Computed values

Mn₂B₂Si (space group Cmmm, #65) was studied in DFT-LDA, where its unit cell volume (Z = 2) equals 81.12 Å³ and its volume per atom equals 8.112 Å³. Within r2SCAN+rVV10, Tl₂TeBr₆ (space group I4/m, #87) is found to have a unit cell volume of 582.3 Å³ and a number of formula units Z of 2.